DFT results

compound  space group  functional  result
KYSSe  R3m  LAK  unit cell volume (hexagonal axes) 334.6 Å³; number of atoms in the cell 12; volume per atom 27.88 Å³
Mg3GeN  Pm-3m  DFT (LDA)  unit cell volume (Z = 1) 73.53 Å³
Nb$_2$B  R-3m  DFT (LDA)  unit cell volume (hexagonal axes, 18 atoms) 246.3 Å³
TaNbAs2O10  Pm  PET-OMat-S+D3(BJ) (machine-learned potential)  unit cell volume 163.7 Å³; number of atoms in the cell 14
BaSrF4  Pmn21  DFT-PBE  unit cell volume 204.7 Å³; number of atoms in the cell 12; volume per atom 17.06 Å³
Na$_2$InGaTe$_4$  Amm2  hybrid DFT (HSE06)  unit cell volume 580.0 Å³; number of formula units Z 2; volume per atom 36.25 Å³
Zr$_3$ScPt$_4$Pd$_8$  I4/mmm  hybrid DFT (HSE06)  unit cell volume 508.0 Å³; number of formula units Z 2; volume per atom 15.88 Å³
Pd4AuAgSn4  Pm  r2SCAN+rVV10  unit cell volume 191.9 Å³; number of atoms in the cell 10; volume per atom 19.19 Å³